DFT results

r2SCAN meta-GGA run on ScIn₃S₆ (P2₁/m, #11) finished: Sc-site V_zz = 1.04 ×10²¹ V/m², electric field gradient asymmetry η at the scandium nucleus = 0.38, modulus of the scandium nuclear quadrupole coupling e²Qq/h = 5.52 MHz, highest-frequency Sc NQR line = 1.17 MHz
rev-vdW-DF2 run on KTlO (R3̄m, #166) (remark: without LO-TO splitting) finished: highest Γ-point phonon frequency = 349 cm^-1
r2SCAN+rVV10 run on C₁₄H₈Br₂O₂ (P2₁2₁2, #18) finished: modulus of the bromine nuclear quadrupole coupling e²Qq/h = 541 MHz, highest-frequency Br NQR line = 271 MHz
r2SCAN+U run on BiCu₂F₆ (P1̄, #2) finished: E above hull = 74 meV/atom, ρ = 6.22 g/cm3, formation energy E_f calculated with spin–orbit coupling (SOC) = -1.966 eV/atom
r2SCAN+rVV10 run on ordered Mg₀.₅Hg₀.₅Se (C2/m, #12) finished: bulk modulus = 34 GPa
r2SCAN meta-GGA run on ordered SrPd₂As₀.₅P₁.₅ (P4̄m2, #115) finished: width of the energy range where the principal components of Re ε differ in sign = 0.00 eV, mean imaginary part of the interband dielectric function from 800 to 2500 nm = 37
r2SCAN meta-GGA run on Y₃Ir₇B₂ (R3̄m, #166) finished: imaginary part of the interband dielectric function at 0.5 eV = 70, imaginary part of the interband dielectric function at 0.75 eV = 66, imaginary part of the interband dielectric function at 1 eV = 54, imaginary part of the interband dielectric function at 1.25 eV = 39, imaginary part of the interband dielectric function at 1.5 eV = 36, imaginary part of the interband dielectric function at 2 eV = 29
r2SCAN+rVV10 shifted to the HSE06 gap run on C₅H₁₁NO₂ (Pnma, #62) finished: optical absorption edge at 1 μm⁻¹ (direct transitions only) = 7.19 eV, computed E_onset − E_g = 0.51 eV, optical absorption edge at 10 μm⁻¹ (direct transitions only) = 7.41 eV, direct contribution to the absorption coefficient at 589 nm = 0.00 per μm, ideal solar cell efficiency η (thickness L = 0.5 μm, direct absorption) = 0.0 %
r2SCAN meta-GGA run on Ba₅Ir₂O₉ (P321, #150), at T = 300 K finished: lattice thermal conductivity (k_L) = 1.7 W/m-K, isotopically pure lattice thermal conductivity = 1.8 W/m-K, phonon thermal conductivity κ_ph in grains of size 100 nm = 1.4 W/m-K, lattice thermal diffusivity α_L = 0.83 mm²/s, constant-volume heat capacity = 2.11 MJ/(m³ K), heat-capacity-weighted anharmonic phonon linewidth as a percentage of frequency = 2.0
MACE-MPA-0+D3(BJ) (machine-learned potential) run on β-germanium nitride (P6₃/m, #176), under biaxial strain of +3% in the (112̄0) plane finished: energy difference ΔE with respect to the unstrained lattice = 19.21 meV/atom, average in-plane stress (tensile positive) = 8.170 GPa
r2SCAN meta-GGA run on SrRuCuGe₂ (I4̄m2, #119) finished: Sr 4d contribution to N(E_F) in states per eV per Sr atom = 0.38, Ru 4d contribution to N(E_F) in states per eV per Ru atom = 1.34, Cu 3d contribution to N(E_F) in states per eV per Cu atom = 0.24, Ge 4s contribution to N(E_F) in states per eV per Ge atom = 0.038, Ge 4p contribution to N(E_F) in states per eV per Ge atom = 0.42
r2SCAN+rVV10 run on ordered Cs₀.₅Rb₀.₅BeAs (Cm, #8) finished: effective hole mass parallel to b = 0.15 m0, hole effective mass at 7° from the normal to the ab plane = 20 m0